Simulation summary

We ran r2SCAN meta-GGA on Y3PdGa3Ge2 in P-62m and found that its energy above hull is 18 meV/atom, its cohesive energy is 4.48 eV/atom, its states at Fermi level is 0.38 per eV per atom, its unenhanced Sommerfeld coefficient is 8.01 mJ/(mol K²) and its density is 6.76 g/cm³.